Computed values

## Mn$_{5}$Cr(PO$_{4}$)$_{6}$ (space group No. 1)
r2SCAN+U results
bulk elastic modulus: 135 GPa

## CaLu$_{2}$O$_{4}$ (space group No. 62)
GGA-PBEsol results
bulk elastic modulus: 120 GPa

## Sr$_{3}$Cu$_{2}$O$_{4}$F$_{2}$ (space group No. 139)
r²SCAN results
bulk elastic modulus: 107 GPa

## La$_{2}$Pt$_{3}$AlSi$_{4}$ (space group No. 115)
r²SCAN results
bulk elastic modulus: 139 GPa

## Fe$_{4}$Pt$_{5}$Ni$_{4}$ (space group No. 87)
EAM (force field) results
bulk elastic modulus: 194 GPa

## NbPt$_{4}$ (space group No. 87)
HISS results
bulk elastic modulus: 283 GPa

## YIn(BO$_{3}$)$_{2}$ (space group No. 148)
r²SCAN results
bulk elastic modulus: 160 GPa

## Sc$_{3}$Mg$_{6}$ReAu$_{8}$Sn$_{9}$ (space group No. 44)
r²SCAN results
bulk elastic modulus: 85 GPa

## RbSnSb (space group No. 186)
r2SCAN+rVV10 results
bulk elastic modulus: 25 GPa

## ZrIrAl (space group No. 62)
r²SCAN results
bulk elastic modulus: 170 GPa

## SrCaPt$_{2}$Ge$_{6}$ (space group No. 38)
GGA-PBEsol results
bulk elastic modulus: 91 GPa

## Cu$_{2}$HgSnSe$_{2}$Te$_{2}$ (space group No. 42)
GGA-PBEsol results
bulk elastic modulus: 56 GPa